r2SCAN+rVV10 shifted to the HSE06 gap run on LiBa2AgP2 (P-6m2) finished: long-wavelength refractive index = 2.96, high-frequency dielectric constant = 8.78, refractive index at a wavelength of 589 nm = 3.82, long-wavelength birefringence = 0.162, refractive-index anisotropy at 589 nm = 0.362, energy at which direct absorption first reaches 1 per micrometre = 1.65 eV
r2SCAN shifted to the HSE06 gap run on CaZnNp2O8 (Cmmm) finished: long-wavelength refractive index = 2.14, high-frequency dielectric constant = 4.57, refractive index at a wavelength of 589 nm = 2.21, long-wavelength birefringence = 0.322, refractive-index anisotropy at 589 nm = 0.368, constringence = 23
r2SCAN+U shifted to the HSE06 gap run on PbCdCoO4 (Imma) finished: long-wavelength refractive index = 2.26, high-frequency dielectric constant = 5.12, refractive index at a wavelength of 589 nm = 2.47, long-wavelength birefringence = 0.129, refractive-index anisotropy at 589 nm = 0.116, energy at which direct absorption first reaches 1 per micrometre = 1.48 eV
r2SCAN+rVV10 shifted to the HSE06 gap run on Tl2NpCl4F2 (C2/m) finished: long-wavelength refractive index = 1.88, high-frequency dielectric constant = 3.53, refractive index at a wavelength of 589 nm = 1.92, long-wavelength birefringence = 0.092, refractive-index anisotropy at 589 nm = 0.102, constringence = 34